r2SCAN meta-GGA run on Nb₃Ge₂ (P4/mbm) finished: highest phonon energy = 37 meV
SOGGA run on Li3PTe2Se2 (Pc) finished: volume = 25.1 Å³ per atom
r2SCAN meta-GGA run on Ba₃Ge₂Si₂ (C2/m) finished: plasma frequency = 2.20 eV, rms Fermi velocity = 4.20 ×10⁵ m/s, resistivity times mean free path = 45.3 ×10⁻¹⁶ Ω m², lowest plasma frequency = 1.28 eV, highest plasma frequency = 2.81 eV, resistivity times mean free path along best axis = 28.9 ×10⁻¹⁶ Ω m²
r2SCAN meta-GGA run on YAgGa2Al (I-4m2) finished: quadrupole coupling size (Ga) = 2.25 MHz, highest NQR line (Ga) = 1.17 MHz, field gradient Vzz (Al) = -1.07 ×10²¹ V/m², field gradient's asymmetry (Al) = 0.00, quadrupole coupling size (Al) = 3.80 MHz, highest NQR line (Al) = 1.14 MHz
r²SCAN+U run on kagome-staircase manganese orthovanadate finished: net moment = 0.38 μB per atom
r2SCAN meta-GGA run on AgPt₃Ti₈ (P4/mmm) finished: mean Bader basin volume (Ti) = 12.7 Å³, mean Bader basin volume (Pt) = 23.0 Å³, mean Bader basin volume (Ag) = 22.6 Å³
r2SCAN meta-GGA run on MgAgAu2Zn (P21/m) finished: shear modulus = 21.5 GPa, Young's modulus = 60.3 GPa, Poisson ratio = 0.40, density = 11.7 g/cm³, hydrostatic bulk modulus = 103 GPa, universal anisotropy index = 19
HSE06 + spin-orbit coupling run on bismuth niobate (I4₁/a), p-type transport finished: highest power factor over relaxation time (300 K) = 19 ×10¹⁰ W/(m K² s), highest power factor over relaxation time (600 K) = 39 ×10¹⁰ W/(m K² s), highest power factor over relaxation time (900 K) = 59 ×10¹⁰ W/(m K² s)